{"compound": "BaPt2ZnSn", "space_group": "I-4m2, no. 119", "system": "119Sn Mössbauer resonance", "method": "DFT-r2SCAN", "Sn isomer shift relative to CaSnO3 or SnO2 [mm/s]": 1.83, "ΔE_Q(Sn) [mm/s]": 0.62, "zz component of the Sn electric-field-gradient tensor in its principal axis system [×10²¹ V/m²]": -7.49, "(V_xx − V_yy)/V_zz at the Sn site": 0.00}
{"compound": "YbZnSn", "space_group": "P6_3mc, no. 186", "system": "119Sn Mössbauer resonance", "method": "DFT-r2SCAN", "Sn isomer shift relative to CaSnO3 or SnO2 [mm/s]": 1.74, "ΔE_Q(Sn) [mm/s]": -0.23, "zz component of the Sn electric-field-gradient tensor in its principal axis system [×10²¹ V/m²]": 2.75, "(V_xx − V_yy)/V_zz at the Sn site": 0.00}